First-principles data

DFT (r2SCAN) predicts that CaLa2C (space group P-3m1) has a unit cell volume of 127.3 Å³ and a number of atoms in the cell of 4.
DFT (r2SCAN) predicts that MgZn3O4 (space group Pm-3m) has a unit cell volume of 76.96 Å³ and a number of formula units Z of 1.
DFT (r2SCAN) gives ZrGe2S2O4 (space group P1) a volume of the conventional unit cell (Z = 1) of 157.5 Å³.
DFT (PBEsol) predicts that InAl3O6 (space group Cm) has a unit cell volume of 200.3 Å³ and a number of formula units Z of 2.
r²SCAN+rVV10 gives MgGaIO₆ (space group P312) a conventional cell volume of 97.47 Å³ and a number of formula units Z of 1.
DFT (r2SCAN) predicts that NaLaSb (space group P6₃/mmc) has a cell volume of 181.4 Å³ and a number of formula units Z of 2.
HISS gives Ti₆Ni₄InGa (space group I4/mmm) a cell volume of 350.4 Å³, a number of formula units Z of 2 and a volume per atom of 14.60 Å³.
MACE-MPA-0 (machine-learned potential) predicts that HfWCGe (space group R3m) has a unit-cell volume (hexagonal axes, 12 atoms) of 174.7 Å³.